LaPdGa (Imm2, orthorhombic) by DFT (PBEsol) → unit cell volume (12 atoms) 253.8 Å³, volume per atom 21.15 Å³
ordered Cu2Mg0.125Zn0.875SiS4 (Cm, monoclinic) by r²SCANh → unit cell volume 2310 Å³, number of atoms in the cell 128, volume per atom 18.05 Å³
Ta3Co3Ge2Si (P-6, hexagonal) by r2SCAN meta-GGA → unit cell volume (Z = 1) 122.8 Å³
Li3IrPd4Cd4In4 (P-43m, cubic) by r²SCAN+rVV10 → unit cell volume 269.8 Å³, number of atoms in the cell 16, volume per atom 16.86 Å³